First-principles data

MS1 run on Sr2TaNbN2O4 (P4bm) (remark: doubtful: it includes the strain energy of another functional's geometry) finished: ΔE relative to the I4 configuration = 0.103 meV per atom